HSE06+SOC run on TeO2 (space group P-1), holes finished: Seebeck coefficient S at T = 900 K and doping concentration 1e+18 cm⁻³ = 787 μV K⁻¹, Seebeck coefficient S at T = 900 K and doping concentration 1e+19 cm⁻³ = 588 μV K⁻¹, Seebeck coefficient S at T = 900 K and doping concentration 1e+20 cm⁻³ = 390 μV K⁻¹, Seebeck coefficient S at T = 900 K and doping concentration 1e+21 cm⁻³ = 186 μV K⁻¹
HSE06+SOC run on Zr3O3N2 (space group Cm), electrons finished: Seebeck coefficient S at T = 900 K and doping concentration 1e+18 cm⁻³ = -720 μV K⁻¹, Seebeck coefficient S at T = 900 K and doping concentration 1e+19 cm⁻³ = -522 μV K⁻¹, Seebeck coefficient S at T = 900 K and doping concentration 1e+20 cm⁻³ = -326 μV K⁻¹, Seebeck coefficient S at T = 900 K and doping concentration 1e+21 cm⁻³ = -149 μV K⁻¹